First-principles data

Q: What does r2SCAN give for Co4As3P (Pm)?
A: The field gradient Vzz (P) is 4.78 ×10²¹ V/m² and the field gradient's asymmetry (P) is 0.72.

Task: estimate the PBEsol result for Ga2MgSiN4 (Pmm2).
Answer: volume 11.1 Å³/atom

Task: estimate the r2SCAN result for AlGa2La6 (Immm).
Answer: magnetisation 0.026 T and spin polarisation at Fermi level 3 %

Q: What does r²SCAN+rVV10 with HSE06 band edges give for a F interstitial in BiF5 (I4/m)?
A: The zero phonon line (electron capture at charge 0) is 1.76 eV, the relaxation energy (electron capture at charge 0) is 1.55 eV, the mean phonon energy (electron capture at charge 0) is 47 meV, the lower bound on the Huang Rhys factor (electron capture at charge 0) is 33.1 and the classical barrier to nonradiative capture (electron capture at charge 0) is 0.01 eV.

Task: estimate the r2SCAN result for ScY2La9 (P4/mmm).
Answer: elastic constant (C11) 45.0 GPa, elastic constant (C12) 18.1 GPa, elastic constant (C13) 16.5 GPa, elastic constant (C33) 39.4 GPa, elastic constant (C44) 26.7 GPa and elastic constant (C66) 26.4 GPa

Q: What does HSE03 give for RbSeO2F (P21/m) (+1.6% isotropic strain within the (001) plane)?
A: The theoretical smallest direct gap is 4.961 eV.

Task: estimate the HSE06 result for MoCa3O5 (Cc).
Answer: theoretical band gap 1.83 eV

Task: estimate the r2SCAN result for PuNi2Rb2S4 (C2/m).
Answer: field gradient Vzz (Rb) -4.22 ×10²¹ V/m², field gradient's asymmetry (Rb) 0.11, quadrupole coupling size (Rb) 13.6 MHz, highest NQR line (Rb) 6.83 MHz, field gradient Vzz (Ni) 5.02 ×10²¹ V/m² and field gradient's asymmetry (Ni) 0.09

Task: estimate the r2SCAN result for BiPd3Sb (C2/m).
Answer: resistivity times mean free path along worst axis 18.6 ×10⁻¹⁶ Ω m²

Q: What does r2SCAN give for Na3GeTe3 (P21/c)?
A: The r2SCAN gap without the coupling is 1.63 eV.

Q: What does r²SCAN+rVV10 give for a-(TiO2)0.453(WO3)0.265(Nb2O5)0.105(ZnO)0.177 (remark: a learned potential made the glass)?
A: The density is 5.008 g/cm³, the Young's modulus is 73.661 GPa, the mean coordination of the cations is 5.189, the mean bond length is 1.916 Å and the formation energy is -2.705 eV/atom.

Q: What does HSE06 give for CuCsI2Cl6 (P-1)?
A: The theoretical gap of one spin is 2.33 eV.

Q: What does HSEsol give for Ga2Ni3Fe3 (Fmmm) (remark: doubtful: it relaxed to a cell whose proportions differ from the given one's by over 8%)?
A: The net moment is 1.40 μB/atom.

Q: What does LDA give for Be2F3I (Cm) (remark: doubtful)?
A: The hole mass (harmonic mean over directions) is 1.545 m_e.

Q: What does r2SCAN give for AlHfSc2 (P4/mmm)?
A: The energy of formation is -0.20 eV/atom.

Task: estimate the HSE06 result for CrSnS2O8 (C2/m).
Answer: sizes of the largest moments within atomic spheres (Cr) 3.24 μB

Task: estimate the r2SCAN result for recoil-free γ-ray resonance absorption by iridium-193 in Al2Ir2NiCrZr2 (P-4m2).
Answer: mean isomer shift against Ir metal 0.88 mm/s

Task: estimate the r2SCAN result for AlNi6Zr (P4/mmm).
Answer: states at the Fermi level per eV per atom of its element (Zr 4d) 0.12, states at the Fermi level per eV per atom of its element (Ni 3d) 0.61 and states at the Fermi level per eV per atom of its element (Al 3p) 0.072

Task: estimate the r²SCAN+rVV10 result for P63mc InN(11-20) on F-43m BP(111)B.
Answer: work of separation 2.14 J/m², shortest distance across 1.29 Å and interface dipole -0.295 eV

Task: estimate the r²SCAN+U result for NiV2O6 (P42/mnm).
Answer: mean electron mass 1.70 m_e

Q: What does r2SCAN give for As and Mn on each other's sites in BaMnAsF (P4/nmm) (charge: 0)?
A: The energy to exchange two nearby atoms is 6.12 eV.

Q: What does r2SCAN give for LiO (C2/m)?
A: The lowest optical phonon at the zone centre (negative if imaginary) is 215.2 cm⁻¹, the mean electronic relative permittivity is 2.679 and the long-wavelength refractive index (mean over directions) is 1.637.

Q: What does r²SCAN+rVV10 give for C17H17NO4Zn (C2)?
A: The mean electron mass is 3.20 m_e.

Q: What does PBEsol give for HgCu2GeSe2Te2 (Amm2) (uniaxial [100] strain of +3.6%)?
A: The theoretical band gap is 0.00 eV.

Q: What does r2SCAN give for Fe8MnSc3 (R3m)?
A: The volume is 14.3 Å³/atom.

Task: estimate the r2SCAN result for PbMgK2 (Cmcm).
Answer: nearest neighbours (Mg–Pb) 2.83 Å and nearest neighbours (K–Pb) 3.81 Å

Task: estimate the r2SCAN result for Ir2Mg (P63/mmc).
Answer: superconducting gap 0.40 meV, gap spread 63 %, London penetration depth 56 nm, coherence length 130 nm, Sommerfeld coefficient with phonon enhancement 9.0 mJ/(K² mol of formula units) and states of both spins at Fermi level 0.77 per eV per atom

Task: estimate the r²SCAN+rVV10 result for GaIn2Cl3 (P-1).
Answer: electrons per atom (filled shells, In 5s) 1.7, band centre from the valence band top (filled shells, In 5s) -3.30 eV, electrons per atom (filled shells, In 5p) 1.0, electrons per atom (filled shells, Ga 4s) 1.8, band centre from the valence band top (filled shells, Ga 4s) -4.05 eV and electrons per atom (filled shells, Ga 4p) 1.0

Task: estimate the r2SCAN result for Al6GaCu10 (P-31m).
Answer: nearest neighbours (Cu–Al) 2.47 Å, nearest neighbours (Cu–Cu) 2.53 Å and nearest neighbours (Ga–Al) 2.70 Å

Q: What does PBEsol give for B2 AgSc (Pm-3m) (-0.5% biaxial strain in the (001) plane)?
A: The density is 6.568 g/cm³, the mean distance to the nearest neighbour is 2.928 Å, the shortest distance from Ag to its first shell of neighbours is 2.928 Å, the longest distance from Ag to its first shell of neighbours is 2.928 Å and the strain normal to the (001) plane is 0.820 %.

Q: What does HISS give for InLaLi2Te4 (P2/m)?
A: The theoretical band gap is 0.67 eV.

Q: What does r²SCAN+rVV10 with HSE06 band edges give for H in an interstitial position in BiPS4 (Ibca) (under the most favorable growth conditions for the defect)?
A: The formation energy with Fermi level in mid gap is 0.50 eV.